Task: estimate the r²SCAN+rVV10 result for K3GdBr6 in C2.
Answer: formation energy -2.02 eV/atom

Task: estimate the r²SCAN+rVV10 result for the Co (0001) (P63/mmc)/Pd2Si (0001) (P-62m) interface.
Answer: work of interfacial separation 3.40 J/m², minimum distance across the interface d_min 2.52 Å and V_CPD 0.603 eV

Q: What does MACE-MPA-0 (machine-learned potential) give for TaNbFe4 in P-3m1?
A: The cell volume per atom is 13.3 Å³/atom.

Q: What does r2SCAN meta-GGA give for La5ZnIn4 in P4/mmm?
A: The electron occupation of the 5s subshell per indium atom is 1.2, the In 5s-band center vs. E_F (occupied states) is -5.26 eV, the electron occupation of the 5p subshell per indium atom is 2.0 and the In 5p-band center vs. E_F (occupied states) is -1.36 eV.

Q: What does r²SCAN shifted to the HSE06 gap give for rhombohedral PrOF?
A: The refractive index extrapolated to infinite wavelength is 1.82, the high-frequency dielectric constant ε_∞ is 3.29, the index of refraction at 589 nm is 1.84, the Δn (long-wavelength limit) is 0.031, the birefringence Δn at 589 nm is 0.033 and the Abbe no. is 51.

Q: What does r²SCAN+U give for CaVF6 in P-1?
A: The hole mass m_h at 13 degrees from [1−1−1] is 11 m₀, the hole mass m_h at 17 degrees from [1−11] is 32 m₀ and the hole mass m_h at 11 degrees from [11−1] is 46 m₀.

Q: What does r2SCAN meta-GGA give for Y6GaAs2Se3 in C2/m?
A: The modulus of rigidity is 48.2 GPa, the Young's modulus is 119 GPa, the lateral contraction ratio ν is 0.24, the calculated density is 5.55 g/cm^3, the bulk modulus −V(∂P/∂V) is 75.4 GPa and the universal elastic anisotropy (A_U) is 0.75.

Q: What does r²SCAN+rVV10 give for Sr2LaPaAs4 in P2/m?
A: The avg. Bader charge (Sr) is 1.43 e, the avg. Bader charge (La) is 1.67 e, the avg. Bader charge (Pa) is 1.93 e and the avg. Bader charge (As) is -1.61 e.

Q: What does r²SCAN with spin–orbit coupling give for CsYZn2Cl8 in R-3?
A: The SOC-corrected r2SCAN band gap is 4.28 eV.

Q: What does r²SCAN+rVV10 give for RbYTe2 in P63/mmc (600 K)?
A: The frequency below which phonons contribute 50% of κ_L is 47 cm-1 and the frequency below which phonons contribute 90% of κ_L is 95 cm-1.

Q: What does r²SCAN+rVV10 give for the Sn (101) (I41/amd)/La (0001) (P63/mmc) interface, lattice match 2?
A: The work of interfacial separation is 2.06 J/m², the minimum distance across the interface d_min is 3.18 Å and the V_CPD is 1.08 eV.

Q: What does r²SCAN with HSE06 band edges give for a Hf interstitial in HfZr3O8 in I-42m (remark: further charges may be stable)?
A: The (+3/+4) CTL above the VBM is 3.86 eV, the (+3/+4) CTL below the CBM is 1.96 eV, the (+2/+3) CTL above the VBM is 3.95 eV, the (+2/+3) CTL below the CBM is 1.88 eV, the (+1/+2) CTL above the VBM is 4.30 eV and the (+1/+2) CTL below the CBM is 1.53 eV.

Q: What does r2SCAN meta-GGA give for SrMnN2 in P21/c?
A: The elastic modulus c11 is 129 GPa, the elastic modulus c12 is 97.0 GPa, the elastic modulus c13 is 81.8 GPa, the elastic modulus c22 is 113 GPa, the elastic modulus c23 is 68.7 GPa and the elastic modulus c33 is 111 GPa.

Task: estimate the r²SCAN+rVV10 result for the Cu (100) (Fm-3m)/FeP2 (101) (Pnnm) interface.
Answer: minimum distance across the interface d_min 2.27 Å and potential step due to the interface dipole -0.44 eV

Task: estimate the HSE06 hybrid DFT result for the complex formed by Te incorporated on the P sublattice and H in an interstitial position in cubic GaP (remark: Te_P–H_i(+2) is lower with its parts further apart).
Answer: metastable (+1/+2) CTL above the VBM 1.12 eV and metastable (+1/+2) CTL below the CBM 1.11 eV

Q: What does HSE06 hybrid DFT give for LiGa(NH2)4 in P21/c?
A: The computed direct gap E_g^dir is 4.80 eV and the computed energy gap including spin-orbit interaction is 4.80 eV.

Q: What does r2SCAN meta-GGA give for Sc4TiGa5 in P4/mmm?
A: The bare plasma frequency ω_pl is 3.20 eV, the Fermi velocity v_F (rms) is 4.45 ×10⁵ m/s, the product of resistivity and mean free path is 25.5 ×10⁻¹⁶ Ω m², the min. plasma freq. is 2.59 eV, the ω_p,max is 3.47 eV and the best-axis ρλ is 21.3 ×10⁻¹⁶ Ω m².

Task: estimate the HSE06 hybrid DFT result for Pd2PtTe6 in C2/m.
Answer: computed monolayer band gap 0.57 eV

Q: What does r²SCAN0 give for Dy3TaO7 in C2221?
A: The cell volume per atom is 13.1 Å³/atom.

Q: What does r²SCAN with HSE06's shift give for a-Ta-Si-Hf-O (cation ratio Ta:Si:Hf = 46:36:18) (remark: a learned potential made the glass)?
A: The computed E_g (Tauc) is 4.989 eV and the index of refraction at 633 nm is 1.842.

Task: estimate the HSE06 hybrid DFT result for a substitutionally disordered alloy of CuAlxB1−xSe2 (x = 0.893) in I-42d.
Answer: computed energy gap including spin-orbit interaction 2.28 eV

Task: estimate the r2SCAN meta-GGA result for NbNi2Rh6 in C2/m.
Answer: DOS at E_F 1.12 per eV per atom

Task: estimate the r2SCAN meta-GGA result for a neutral vacancy on the Ni sublattice in perovskite KNiF3 in Pm-3m (40-atom supercell, referenced to the pure elements) (remark: doubtful: two programs disagree under PBEsol).
Answer: E_form 4.89 eV

Q: What does r2SCAN meta-GGA give for Mg12Pd6Ga in R-3?
A: The Pd 4d contribution to N(E_F) in states per eV per Pd atom is 0.15, the Ga 4s contribution to N(E_F) in states per eV per Ga atom is 0.095 and the Ga 4p contribution to N(E_F) in states per eV per Ga atom is 0.58.